First-principles data

crystal & space group & theory & result \\
\hline
NiTa4S8 & P63/mmc & r2SCAN & energy above the convex hull 0.0 meV/atom; cohesive energy 5.79 eV/atom; D(EF) 0.27 per eV per atom; unenhanced Sommerfeld coefficient γ 8.2 mJ/(mol K²); mass density 7.47 g/cm^3; E_form (SOC) -1.166 eV/atom \\
Y2Cu3GaGe4 & P-4m2 & r2SCAN & energy above the convex hull 71 meV/atom; cohesive energy 4.29 eV/atom; D(EF) 0.14 per eV per atom; unenhanced Sommerfeld coefficient γ 3.4 mJ/(mol K²); mass density 6.98 g/cm^3 \\